Calculations on p-type transport in L21 GaVRu₂ with HSE06 + SOC yield a peak relaxation-time-normalized power factor at 300 K of 5.8 ×10¹⁰ W/(m K² s), a peak relaxation-time-normalized power factor at 600 K of 19 ×10¹⁰ W/(m K² s) and a peak relaxation-time-normalized power factor at 900 K of 33 ×10¹⁰ W/(m K² s).